DFT results

| crystal | space group | method | result |
|---|---|---|---|
| MgZr2Zn | P4/mmm | PET-MAD-S 1.6 (machine-learned potential) | conventional cell volume (4 atoms) 80.49 Å³; volume per atom 20.12 Å³ |
| B1 ZrC | - | DFT (PBEsol) | cell volume (8 atoms) 101.4 Å³ |
| CsSn2F5 | I4/mmm | r2SCAN+rVV10+SOC | volume of the unit cell 287.4 Å³; number of formula units Z 2; volume per atom 17.96 Å³ |
| NiAl | Pmmn | r2SCAN+SOC | cell volume V (Z = 2) 48.64 Å³ |
| VIrGe | F-43m | r2SCAN meta-GGA | unit cell volume 194.9 Å³; number of formula units Z 4; volume per atom 16.24 Å³ |
| Pb2SnHgTe4 | P4/mmm | DFT (PBEsol) | volume of the conventional unit cell (Z = 1) 250.5 Å³ |
| NbSBr | Imm2 | r2SCAN+rVV10 | unit cell volume 536.4 Å³; number of atoms in the cell 24; volume per atom 22.35 Å³ |
| AlGa3P4 | P-43m | DFT (PBEsol) | unit cell volume (8 atoms) 161.5 Å³ |